Calculated properties

NiAlPb (F$\bar{4}$3m, cubic) by mBEEF => cell volume V 216.5 Å³, number of formula units Z 4
Hf$_2$Nb$_2$Ga (I4/mmm, tetragonal) by r2SCAN+SOC => cell volume V 188.3 Å³, number of atoms in the cell 10, volume per atom 18.83 Å³
Hf$_2$ZrCN$_2$ (P$\bar{3}$m1, trigonal) by GGA-PBEsol => cell volume V (Z = 1) 70.96 Å³
ZrSnS$_4$ (Imma, orthorhombic) by MACE-MPA-0+D3(BJ) (machine-learned potential) => cell volume V 552.1 Å³, number of formula units Z 4
C$_{16}$H$_{28}$N$_{10}$O$_{10}$Zn (P$\bar{1}$, triclinic) by r2SCAN+rVV10 => cell volume V 574.0 Å³, number of atoms in the cell 65
half-Heusler HfNiSn by PET-OMAD-S (machine-learned potential) => cell volume V 220.6 Å³, number of formula units Z 4
KCaAl2F9 (C2221) by r²SCAN => cell volume V (Z = 12) 1975 Å³
HfTaZr$_2$Ge$_2$ (P4mm, tetragonal) by GGA-PBEsol => cell volume V 110.5 Å³, number of formula units Z 1
Pb$_2$TiNbO$_6$ (P4/mmm, tetragonal) by r²SCAN => cell volume V (Z = 1) 128.1 Å³, volume per atom 12.81 Å³
Ru$_2$NbSn (I4/mmm, tetragonal) by r²SCAN => cell volume V (Z = 2) 128.2 Å³
TaWN (P4/nmm, tetragonal) by HISS => cell volume V (6 atoms) 73.28 Å³
B$_2$AsSb (R3m, rhombohedral) by LDA => cell volume V (hexagonal axes) 183.5 Å³, number of atoms in the cell 12, volume per atom 15.30 Å³
La$_2$Zn$_2$Cu (C2/m, monoclinic) by HSE => cell volume V 478.3 Å³, number of atoms in the cell 20
AuGaS$_2$ (R$\bar{3}$m, rhombohedral) by LDA => cell volume V (hexagonal axes) 233.5 Å³, number of atoms in the cell 12, volume per atom 19.46 Å³
AgYS$_2$O$_8$ (C2/m, monoclinic) by MACE-MPA-0 (machine-learned potential) (remark: doubtful: it relaxed to a cell whose proportions differ from the given one's by over 8%) => cell volume V 409.3 Å³, number of formula units Z 2, volume per atom 17.06 Å³
LuTaO$_4$ (C2/m, monoclinic) by r²SCAN => cell volume V (Z = 4) 353.5 Å³